Calculated properties

[r2SCAN+rVV10] triclinic Ta2OTe4Br10 (P-1): elastic constant (C45) = 0.1 GPa, elastic constant (C46) = 1.1 GPa, elastic constant (C56) = -2.0 GPa
[r2SCAN+rVV10] tetragonal barium hexafluorophosphate (P-4m2): computed layer band gap = 8.86 eV, computed layer least direct gap = 8.88 eV